DFT results

Compound; Space group; Theory; Result
Cs2V5O13; I4mm; r2SCAN+U, with HSE06's ε∞; "highest vibration at Γ, with the longitudinal shift 1067 cm⁻¹; static birefringence 0.435"
AlVO3; R-3; r2SCAN+U, with HSE06's ε∞; "highest vibration at Γ, with the longitudinal shift 825 cm⁻¹; polar coupling factor 1/ε∞ − 1/ε0 0.174"
SrRu2O6; P-31m; r2SCAN, with HSE06's ε∞; "highest vibration at Γ, with the longitudinal shift 709 cm⁻¹; largest principal refractive index 2.80"